Calculated properties

Crystal, Space group, Case, Theory, Remark, Result
C5H10Cl3MoO2, #2, -, HSE06 hybrid DFT, -, calculated smallest direct gap 3.12 eV
Ge2SbTe4(20-1) surface, #12, "top layer Te, then Ge", r²SCAN+rVV10, -, vacuum work function 4.90 eV
Sc3Sn, #59, -, r2SCAN meta-GGA, -, Vzz(Sn) 4.59 ×10²¹ V/m²; tin electric field gradient (EFG) asymmetry parameter 0.59
Sr2Mn2ZnAs2O2, #139, -, r2SCAN meta-GGA, -, V/N 17.7 Å^3/atom
LaGaO(010) surface, #63, -, r2SCAN meta-GGA, -, E_surf 0.97 J m⁻²
InNbO4, Pnc2, -, r2SCAN meta-GGA, -, formation enthalpy -2.49 eV per atom
Sr3Cu2IrO9, #164, -, r2SCAN meta-GGA, -, formation enthalpy -1.74 eV per atom
CsNa2Bi, #59, -, r2SCAN meta-GGA, without LO-TO splitting, ω_max(Γ) 183 cm⁻¹